Task: estimate the r2SCAN meta-GGA result for RhAuCd2In2 (P4/mmm) (2/2 SL).
Answer: volume per atom 22.1 Å^3/atom